First-principles data

Calculations on NbCu3Se2Te2 in Cmm2, #35 with PET-OMAD-S (machine-learned potential) yield a lowest optical phonon frequency at Γ (imaginary shown as negative) of 63.06 cm^-1, a direction-averaged CLTE at 300 K of 10.44 ×10⁻⁶ K⁻¹, a Grüneisen coefficient at a temperature of 300 K of 0.691, a Cp(300 K) of 190.96 J/(mol K) and an entropy (298.15 K) of 300.40 J/(mol K). Calculations on InAlPBi in P-4m2 with PBEsol yield a lowest optical phonon frequency at Γ (imaginary shown as negative) of 29.00 cm^-1, a direction-averaged CLTE at 300 K of 4.411 ×10⁻⁶ K⁻¹, a Grüneisen coefficient at a temperature of 300 K of 0.520, a Cp(300 K) of 92.36 J/(mol K) and an entropy (298.15 K) of 145.36 J/(mol K). With r2SCAN, we obtain for MoP in P-6m2 a lowest optical phonon frequency at Γ (imaginary shown as negative) of 396.9 cm^-1, a direction-averaged CLTE at 300 K of 5.410 ×10⁻⁶ K⁻¹, a linear thermal expansion coefficient perpendicular to the c axis at 300 K of 5.719 ×10⁻⁶ K⁻¹, a linear expansion coefficient α∥c at 300 K of 4.791 ×10⁻⁶ K⁻¹, a Grüneisen coefficient at a temperature of 300 K of 1.494 and a Cp(300 K) of 42.94 J/(mol K). Calculations on hcp lead (Pb) in P63/mmc, #194 (started as hcp) with PBEsol yield a lowest optical phonon frequency at Γ (imaginary shown as negative) of 27.35 cm^-1, a direction-averaged CLTE at 300 K of 25.46 ×10⁻⁶ K⁻¹, a linear thermal expansion coefficient perpendicular to the c axis at 300 K of 27.40 ×10⁻⁶ K⁻¹, a linear expansion coefficient α∥c at 300 K of 21.60 ×10⁻⁶ K⁻¹, a Grüneisen coefficient at a temperature of 300 K of 2.621 and a Cp(300 K) of 26.70 J/(mol K). In the lab, Pb (Fm-3m) shows a Grüneisen parameter of 2.73 (298 K, from thermal expansion data) and a heat capacity of 26.7 J/(mol K). In the lab, Pb (fcc, Fm-3m) shows a linear thermal expansion coefficient of 29 10⁻⁶/K (273 to 373 K) and a linear thermal expansion coefficient of 29.4 10⁻⁶/K (room temperature or 0-100 C mean). In the lab, Pb (phase not stated) shows a linear thermal expansion coefficient of 29 10⁻⁶/K (273 to 373 K, mean, from total elongation 0-100 °C). With r2SCAN, we obtain for CdBeGe2As4 in I-4, #82 a lowest optical phonon frequency at Γ (imaginary shown as negative) of 71.25 cm^-1, a direction-averaged CLTE at 300 K of 6.369 ×10⁻⁶ K⁻¹, a Grüneisen coefficient at a temperature of 300 K of 0.783, a Cp(300 K) of 181.76 J/(mol K) and an entropy (298.15 K) of 249.20 J/(mol K). Calculations on Ga4PAs3 in P-4m2, #115 with r2SCAN yield a lowest optical phonon frequency at Γ (imaginary shown as negative) of 72.56 cm^-1, a direction-averaged CLTE at 300 K of 5.885 ×10⁻⁶ K⁻¹, a Grüneisen coefficient at a temperature of 300 K of 0.789, a Cp(300 K) of 183.44 J/(mol K) and an entropy (298.15 K) of 242.96 J/(mol K). Calculations on Al2RhNb in P4/mmm, #123 with PET-OMAD-S (machine-learned potential) yield a lowest optical phonon frequency at Γ (imaginary shown as negative) of 139.2 cm^-1, a direction-averaged CLTE at 300 K of 9.135 ×10⁻⁶ K⁻¹, a Grüneisen coefficient at a temperature of 300 K of 1.769, a Cp(300 K) of 90.84 J/(mol K) and an entropy (298.15 K) of 104.44 J/(mol K). With r2SCAN, we obtain for TaGaBa2O6 in P4/mmm, #123 a lowest optical phonon frequency at Γ (imaginary shown as negative) of 83.07 cm^-1, a direction-averaged CLTE at 300 K of 10.75 ×10⁻⁶ K⁻¹, a Grüneisen coefficient at a temperature of 300 K of 2.028, a Cp(300 K) of 209.1 J/(mol K) and an entropy (298.15 K) of 232.6 J/(mol K). Calculations on NiScC2 in Amm2, #38 with PET-OMAD-S (machine-learned potential) yield a lowest optical phonon frequency at Γ (imaginary shown as negative) of 219.1 cm^-1, a direction-averaged CLTE at 300 K of 12.18 ×10⁻⁶ K⁻¹, a Grüneisen coefficient at a temperature of 300 K of 1.897, a Cp(300 K) of 74.48 J/(mol K) and an entropy (298.15 K) of 71.16 J/(mol K). Calculations on SnIrSc in F-43m, #216 with PBEsol yield a lowest optical phonon frequency at Γ (imaginary shown as negative) of 136.6 cm^-1, a direction-averaged CLTE at 300 K of 8.637 ×10⁻⁶ K⁻¹, a Grüneisen coefficient at a temperature of 300 K of 1.694, a Cp(300 K) of 75.03 J/(mol K) and an entropy (298.15 K) of 115.77 J/(mol K). Calculations on indium vanadate-III (InVO4) with r2SCAN yield a lowest optical phonon frequency at Γ (imaginary shown as negative) of 107.6 cm^-1, a direction-averaged CLTE at 300 K of 4.727 ×10⁻⁶ K⁻¹, a Grüneisen coefficient at a temperature of 300 K of 0.506, a Cp(300 K) of 110.04 J/(mol K) and an entropy (298.15 K) of 114.18 J/(mol K). Calculations on ScVB4 in P6/mmm with r2SCAN yield a lowest optical phonon frequency at Γ (imaginary shown as negative) of 269.6 cm^-1, a direction-averaged CLTE at 300 K of 5.343 ×10⁻⁶ K⁻¹, a linear thermal expansion coefficient perpendicular to the c axis at 300 K of 4.047 ×10⁻⁶ K⁻¹, a linear expansion coefficient α∥c at 300 K of 7.934 ×10⁻⁶ K⁻¹, a Grüneisen coefficient at a temperature of 300 K of 1.326 and a Cp(300 K) of 91.74 J/(mol K). Calculations on WGe2 in I4/mmm with r2SCAN yield a lowest optical phonon frequency at Γ (imaginary shown as negative) of 168.5 cm^-1, a direction-averaged CLTE at 300 K of 8.635 ×10⁻⁶ K⁻¹, a linear thermal expansion coefficient perpendicular to the c axis at 300 K of 7.869 ×10⁻⁶ K⁻¹, a linear expansion coefficient α∥c at 300 K of 10.17 ×10⁻⁶ K⁻¹, a Grüneisen coefficient at a temperature of 300 K of 1.902 and a Cp(300 K) of 71.79 J/(mol K). Calculations on AuSrP in P-6m2, #187 with r2SCAN yield a lowest optical phonon frequency at Γ (imaginary shown as negative) of 97.51 cm^-1, a direction-averaged CLTE at 300 K of 14.32 ×10⁻⁶ K⁻¹, a linear thermal expansion coefficient perpendicular to the c axis at 300 K of 13.16 ×10⁻⁶ K⁻¹, a linear expansion coefficient α∥c at 300 K of 16.64 ×10⁻⁶ K⁻¹, a Grüneisen coefficient at a temperature of 300 K of 1.743 and a Cp(300 K) of 73.32 J/(mol K). With PBEsol, we obtain for RhAuS2 in R-3m, #166 a lowest optical phonon frequency at Γ (imaginary shown as negative) of 83.86 cm^-1, a direction-averaged CLTE at 300 K of 3.464 ×10⁻⁶ K⁻¹, a linear thermal expansion coefficient perpendicular to the c axis at 300 K of 1.223 ×10⁻⁶ K⁻¹, a linear expansion coefficient α∥c at 300 K of 7.945 ×10⁻⁶ K⁻¹, a Grüneisen coefficient at a temperature of 300 K of 0.587 and a Cp(300 K) of 87.12 J/(mol K). Calculations on MgPtIn in F-43m with r2SCAN yield a lowest optical phonon frequency at Γ (imaginary shown as negative) of 141.7 cm^-1, a direction-averaged CLTE at 300 K of 11.01 ×10⁻⁶ K⁻¹, a Grüneisen coefficient at a temperature of 300 K of 1.632, a Cp(300 K) of 73.44 J/(mol K) and an entropy (298.15 K) of 113.70 J/(mol K). With PET-OMAD-S (machine-learned potential), we obtain for CSi5 in Imm2, #44 a lowest optical phonon frequency at Γ (imaginary shown as negative) of 138.8 cm^-1, a direction-averaged CLTE at 300 K of 2.711 ×10⁻⁶ K⁻¹, a Grüneisen coefficient at a temperature of 300 K of 0.484, a Cp(300 K) of 111.48 J/(mol K) and an entropy (298.15 K) of 102.90 J/(mol K). With PBEsol, we obtain for TiNiSi4 in R-3m a lowest optical phonon frequency at Γ (imaginary shown as negative) of 157.9 cm^-1, a direction-averaged CLTE at 300 K of 8.288 ×10⁻⁶ K⁻¹, a linear thermal expansion coefficient perpendicular to the c axis at 300 K of 7.723 ×10⁻⁶ K⁻¹, a linear expansion coefficient α∥c at 300 K of 9.420 ×10⁻⁶ K⁻¹, a Grüneisen coefficient at a temperature of 300 K of 1.430 and a Cp(300 K) of 129.84 J/(mol K). With PET-OMAD-S (machine-learned potential), we obtain for Al3NPAs in Imm2, #44 a lowest optical phonon frequency at Γ (imaginary shown as negative) of 99.88 cm^-1, a direction-averaged CLTE at 300 K of 6.966 ×10⁻⁶ K⁻¹, a Grüneisen coefficient at a temperature of 300 K of 1.053, a Cp(300 K) of 122.52 J/(mol K) and an entropy (298.15 K) of 127.50 J/(mol K). Calculations on In2Al2PSb3 in P-4m2 with r2SCAN yield a lowest optical phonon frequency at Γ (imaginary shown as negative) of 49.12 cm^-1, a direction-averaged CLTE at 300 K of 5.176 ×10⁻⁶ K⁻¹, a Grüneisen coefficient at a temperature of 300 K of 0.664, a Cp(300 K) of 185.44 J/(mol K) and an entropy (298.15 K) of 279.84 J/(mol K). Calculations on Ga2Al2N3Sb in Cmm2 with PET-OMAD-S (machine-learned potential) yield a lowest optical phonon frequency at Γ (imaginary shown as negative) of 111.2 cm^-1, a direction-averaged CLTE at 300 K of 5.705 ×10⁻⁶ K⁻¹, a Grüneisen coefficient at a temperature of 300 K of 0.902, a Cp(300 K) of 162.48 J/(mol K) and an entropy (298.15 K) of 173.84 J/(mol K). Calculations on Ir2B3 in P63/mmc, #194 with PET-OMAD-S (machine-learned potential) yield a lowest optical phonon frequency at Γ (imaginary shown as negative) of 73.18 cm^-1 and a Cp(300 K) of 92.40 J/(mol K). Calculations on CaSrCs2H6 in Fm-3m, #225 with PBEsol yield a lowest optical phonon frequency at Γ (imaginary shown as negative) of 55.75 cm^-1, an average ε∞ of 3.556, a direction-averaged CLTE at 300 K of 16.76 ×10⁻⁶ K⁻¹, a Grüneisen coefficient at a temperature of 300 K of 0.819, a Cp(300 K) of 176.3 J/(mol K) and an entropy (298.15 K) of 245.1 J/(mol K). With PBEsol, we obtain for Ti2TaN3 in I4/mmm a lowest optical phonon frequency at Γ (imaginary shown as negative) of 140.8 cm^-1, a direction-averaged CLTE at 300 K of 6.936 ×10⁻⁶ K⁻¹, a Grüneisen coefficient at a temperature of 300 K of 2.018, a Cp(300 K) of 116.94 J/(mol K) and an entropy (298.15 K) of 116.52 J/(mol K). With PBEsol, we obtain for GeSi2 in C2/m, #12 a lowest optical phonon frequency at Γ (imaginary shown as negative) of 99.51 cm^-1, a direction-averaged CLTE at 300 K of 3.037 ×10⁻⁶ K⁻¹, a Grüneisen coefficient at a temperature of 300 K of 0.466, a Cp(300 K) of 63.09 J/(mol K) and an entropy (298.15 K) of 72.06 J/(mol K). With PBEsol, we obtain for PtZrSi in Pnma, #62 a lowest optical phonon frequency at Γ (imaginary shown as negative) of 80.64 cm^-1, a direction-averaged CLTE at 300 K of 7.503 ×10⁻⁶ K⁻¹, a Grüneisen coefficient at a temperature of 300 K of 1.937, a Cp(300 K) of 68.40 J/(mol K) and an entropy (298.15 K) of 86.73 J/(mol K). With PBEsol, we obtain for In2SbBi in I-42d, #122 a lowest optical phonon frequency at Γ (imaginary shown as negative) of 25.60 cm^-1, a direction-averaged CLTE at 300 K of 3.813 ×10⁻⁶ K⁻¹, a Grüneisen coefficient at a temperature of 300 K of 0.401, a Cp(300 K) of 97.40 J/(mol K) and an entropy (298.15 K) of 191.68 J/(mol K). With PBEsol, we obtain for SnSi3 in P-6m2, #187 a lowest optical phonon frequency at Γ (imaginary shown as negative) of 46.95 cm^-1, a direction-averaged CLTE at 300 K of 3.005 ×10⁻⁶ K⁻¹, a Grüneisen coefficient at a temperature of 300 K of 0.431, a Cp(300 K) of 86.12 J/(mol K) and an entropy (298.15 K) of 103.48 J/(mol K). With PBEsol, we obtain for SrTa2O6 (strontium metatantalate) in P-31m, #162 a lowest optical phonon frequency at Γ (imaginary shown as negative) of 25.54 cm^-1, a direction-averaged CLTE at 300 K of 6.351 ×10⁻⁶ K⁻¹, a Grüneisen coefficient at a temperature of 300 K of 0.754, a Cp(300 K) of 172.53 J/(mol K) and an entropy (298.15 K) of 202.14 J/(mol K). Calculations on BiPtS in P213, #198 with PBEsol yield a lowest optical phonon frequency at Γ (imaginary shown as negative) of 51.65 cm^-1, a direction-averaged CLTE at 300 K of 8.109 ×10⁻⁶ K⁻¹, a Grüneisen coefficient at a temperature of 300 K of 1.423, a Cp(300 K) of 72.93 J/(mol K) and an entropy (298.15 K) of 117.54 J/(mol K). Calculations on pyrite-type platinum diphosphide (PtP2) in Pa-3, #205 with PET-OMAD-S (machine-learned potential) yield a lowest optical phonon frequency at Γ (imaginary shown as negative) of 114.8 cm^-1, a direction-averaged CLTE at 300 K of 5.444 ×10⁻⁶ K⁻¹, a Grüneisen coefficient at a temperature of 300 K of 1.249, a Cp(300 K) of 63.27 J/(mol K) and an entropy (298.15 K) of 66.93 J/(mol K). With r2SCAN, we obtain for Ga2B4N3P3 in C222, #21 a lowest optical phonon frequency at Γ (imaginary shown as negative) of 134.2 cm^-1, a direction-averaged CLTE at 300 K of 4.468 ×10⁻⁶ K⁻¹, a Grüneisen coefficient at a temperature of 300 K of 1.024, a Cp(300 K) of 189.1 J/(mol K) and an entropy (298.15 K) of 147.5 J/(mol K).